Calculated properties

monoclinic PbBaS2 in P2_1/c, no. 14 by r2SCAN+rVV10 → shear modulus 15 GPa, elastic modulus 40 GPa
MgS in P63mc by r2SCAN shifted to the HSE06 gap → E_onset (direct absorption, α = 1/μm) 4.58 eV, calculated offset of the absorption onset above the band gap 0.05 eV, E_onset (direct absorption, α = 10/μm) 5.53 eV, direct-transition absorption coefficient α(589 nm) 0.00 per μm, η_max of an ideal 0.5 μm thick solar cell (direct transitions only) 0.0 %
orthorhombic Y4SiTe3 in Cmmm, no. 65 by r2SCAN+rVV10 → L* 63, a* value -1, CIELAB b* 6, CIELAB chroma C* 6
Pt3Cu3In2 in Pmmm by r2SCAN meta-GGA → Pt-5d N(E_F) per eV per Pt atom 0.20, Cu-3d N(E_F) per eV per Cu atom 0.11, In-5s N(E_F) per eV per In atom 0.042, In-5p N(E_F) per eV per In atom 0.29
Li2Pb9(P4O13)2(P2O7)2 in P-1 by r2SCAN meta-GGA → electron band mass 1.40 m₀
trigonal Ta5C4SCl in P3m1, no. 156 by DFT (PBEsol) → formation energy from the elements -0.8 eV per atom
orthorhombic HoTeO3Cl in Pnma, no. 62, at 600 kelvin by r2SCAN meta-GGA → force from third-order IFCs as % of that from second-order IFCs at classical thermal displacements 23, four-phonon scattering as a percentage of all scattering of heat-carrying phonons 34, percentage of lattice thermal conductivity from wave-like tunnelling 34
tetragonal Bi2Ba2KO7 in I4mm, no. 107 by r2SCAN meta-GGA → atomic volume 17 Å^3/atom
LaMgNiCd in Cmc21 by r2SCAN meta-GGA → L* 82, a* value -3, CIELAB b* 1, CIELAB chroma C* 3
monoclinic TiPt2O6 in C2/m, no. 12, temperature: 300 by r2SCAN+U → r2SCAN+U Boltzmann-transport lattice thermal conductivity κ_l along the highest-κ direction at 300 K 59.01 W/m-K, average κ_L at 300 K without isotope scattering (r2SCAN+U, phonon BTE) 31.74 W/m-K, r2SCAN+U BTE 4ph share of heat-carrying phonon scattering at T = 300 K 6.0 %, mean free path at which the normalized cumulative κ_ph reaches 0.5 at 300 K in r²SCAN+U BTE calculations 102.7 nm, a-axis lattice thermal conductivity κ_lat at 300 K (r2SCAN+U, phonon BTE) 22.06 W/m-K, lattice thermal conductivity along the b axis at 300 K (BTE, r2SCAN+U) 59.01 W/m-K
periclase (MgO), B–Ga defect pair (BMg–GaMg) by HSE06 hybrid DFT → spin magnetic moment in the +2 charge state 0 Bohr magnetons, spin magnetic moment in the 0 charge state 0 Bohr magnetons
cubic InCo7 in Fm-3m, no. 225, in the unit cell of Rh7In by HSE06 hybrid DFT → total magnetic moment per atom 1.7 Bohr magnetons per atom
trigonal Ba3O2S in P-3m1, no. 164 by r2SCAN meta-GGA → elastic stiffness constant C11 96.0 GPa, elastic stiffness constant C12 45.7 GPa, elastic stiffness constant C13 42.6 GPa, elastic stiffness constant C33 97.9 GPa, elastic stiffness constant C44 36.5 GPa, elastic stiffness constant C14 1.4 GPa
trigonal Ca2SrP2 in P-3m1, no. 164, Sr vacancy (VSr) by r2SCAN+rVV10 with HSE06 band edges (remark: further charges may be stable) → photoluminescence linewidth at 300 K for recombination of a conduction-band electron with the defect in charge state -1 0.34 eV
I4/mmm WSi2(001) on Pa-3 PtP2(110) by r2SCAN+rVV10 (remark: this method failed a lab check: work of separation) → work per unit area to separate the interface into two free surfaces 2.83 J/m^2
tetragonal ThGeTe in I4/mmm, no. 139 by r2SCAN+rVV10 → Ge 4p-band center vs. E_F (occupied states) -2.16 eV, Te 5s electron count per atom (filled states) 1.6, Te 5s-band center vs. E_F (occupied states) -11.45 eV, Te 5p electron count per atom (filled states) 4.3, Te 5p-band center vs. E_F (occupied states) -3.17 eV
tetragonal FeRbF4 in P4/mmm, no. 123 by r2SCAN+U → V_zz(Rb) 1.72 ×10²¹ V/m², quadrupole asymmetry parameter for rubidium 0.00, absolute value of the nuclear quadrupole coupling constant of rubidium 5.55 MHz, frequency of the uppermost Rb NQR line 2.77 MHz, V_zz(Fe) -6.33 ×10²¹ V/m², quadrupole asymmetry parameter for iron 0.00
WCo3Al2 in P4/mmm by PBEsol+DMFT → largest long-lived d-shell local moment in the paramagnetic state 0.173 Bohr magnetons, maximum instantaneous local moment of a d shell 1.401 Bohr magnetons, quasiparticle mass enhancement 1.368
orthorhombic AgYBaTe2S in Cmcm, no. 63, at 600 kelvin by r2SCAN+rVV10 → wavenumber below which modes carry 50% of the heat in a polycrystal with 100 nm grains 39 1/cm, wavenumber below which modes carry 90% of the heat in a polycrystal with 100 nm grains 101 1/cm
tetragonal In2Zr6N in P4/mmm, no. 123, +1% [110] uniaxial strain by WC → DOS within ~0.2 eV of E_F 1.021 states/eV per atom
hexagonal Al4Ag6Sr in P-6m2, no. 187 by r2SCAN meta-GGA → reflectance at 450 nm 64 %, reflectance at 550 nm 66 %, reflectance at 633 nm 71 %, reflectance at 650 nm 72 %
hexagonal PbCsSb in P6_3mc, no. 186 by r2SCAN+rVV10 → formation energy from the elements -0.4 eV per atom
LaYGe3 in Cmcm, (001) surface, 4.0 Å film by r2SCAN meta-GGA → specific surface energy 1.0 J/m^2
orthorhombic AlAc3S6 in Cmc2_1, no. 36 by r2SCAN+rVV10 → mass density 5.30 g/cm^3, energy relative to the most stable decomposition products 23 meV atom⁻¹, cohesive energy of the solid 5.62 eV per atom